First-principles data

| formula | symmetry | functional | lowest zone-center optical phonon frequency (negative if imaginary) [cm⁻¹] |
|---|---|---|---|
| trigonal Fe₇Ni₂ | P-31m, #162 | MEAM (force field) | 97.23 |